Within PET-OMat-S (machine-learned potential), CaCl₅V (C2/c, #15) is found to have a unit cell volume (28 atoms) of 744.5 Å³. InRhSrZn (R3m, #160) was studied in r2SCAN, where its unit cell volume (hexagonal axes, Z = 3) equals 291.8 Å³. Within optPBE-vdW, Al₂Ca₂Li₅ (P4/mmm, #123) is found to have a unit cell volume (Z = 1) of 207.2 Å³. YUPt6 (P4/mmm) was studied in r2SCAN, where its unit cell volume (8 atoms) equals 139.8 Å³ and its volume per atom equals 17.48 Å³. Al₂CNY₆ (P4/mmm, #123) was studied in SevenNet-0 (machine-learned potential), where its unit cell volume equals 229.1 Å³ and its number of atoms in the cell equals 10. Within PBEsol, SSeZn₂ (P6₃mc, #186) is found to have a unit cell volume (8 atoms) of 165.7 Å³. Within LDA, gamma'-molybdenum monocarbide (P6₃/mmc, #194) is found to have a unit cell volume (Z = 4) of 80.90 Å³. Within r2SCAN, ClCsO₃ (R3m, #160) is found to have a unit cell volume (hexagonal axes) of 291.5 Å³ and a number of formula units Z of 3. Within HSE06, zinc-blende lead monotelluride is found to have a unit cell volume of 386.9 Å³ and a number of atoms in the cell of 8. Within MACE-MPA-0 (machine-learned potential), NaBe4P3 (C2/m) is found to have a unit cell volume of 228.2 Å³ and a number of atoms in the cell of 16. alpha-cristobalite SiO2 (P41212) was studied in non-SCC DFTB (tight binding), where its unit cell volume (12 atoms) equals 162.2 Å³. Al₃Cu₃S₅Se (P31m, #157) was studied in PET-OMat-S (machine-learned potential), where its unit cell volume (12 atoms) equals 206.2 Å³. Within PBEsol, aluminium antimonide (AlSb) (F4̄3m, #216) is found to have a unit cell volume of 234.7 Å³ and a number of atoms in the cell of 8. Within r²SCAN+rVV10, CeK₄S₈Tb₃ (R3̄m, #166) is found to have a unit cell volume (hexagonal axes, Z = 3) of 1259 Å³ and a volume per atom of 26.23 Å³. SnGe (R3m) was studied in PBEsol, where its unit cell volume (hexagonal axes, 30 atoms) equals 864.3 Å³. FeO₆Sr₂Ti (Fm3̄m, #225) was studied in r²SCAN+U, where its unit cell volume equals 468.8 Å³ and its number of atoms in the cell equals 40. hcp rhenium was studied in PET-OMAD-S (machine-learned potential), where its unit cell volume equals 29.12 Å³ and its number of atoms in the cell equals 2. Within MACE-MPA-0 (machine-learned potential), Cs₂O₈Se₂Sr (R3̄m, #166) is found to have a unit cell volume (hexagonal axes) of 741.7 Å³ and a number of atoms in the cell of 39. Within PBE+U, O₆Rh₂V (P4₂/mnm, #136) is found to have a unit cell volume of 189.7 Å³ and a number of formula units Z of 2. Within PBE, wurtzite ZnS (P63mc) is found to have a unit cell volume (Z = 2) of 82.36 Å³. Within r2SCAN, dizirconium silicide (Zr₂Si) (I4/mcm, #140) is found to have a unit cell volume of 232.8 Å³, a number of formula units Z of 4 and a volume per atom of 19.40 Å³. Within r2SCAN, Ba5In2Ge (I4/mcm) is found to have a unit cell volume of 1361 Å³, a number of formula units Z of 4 and a volume per atom of 42.54 Å³. Li2AlInI6 (Fm-3m) was studied in PBE, where its unit cell volume equals 1714 Å³, its number of atoms in the cell equals 40 and its volume per atom equals 42.84 Å³. Within HSE06, CsRbMnI6 (F-43m) is found to have a unit cell volume of 1527 Å³, a number of atoms in the cell of 36 and a volume per atom of 42.42 Å³.